DFT results

cubic ruthenium aluminide (100)/cubic gallium phosphide (100), fit 2 / r²SCAN+rVV10 (remark: this method failed a lab check: work of separation) / work of separation: 4.31 J/m²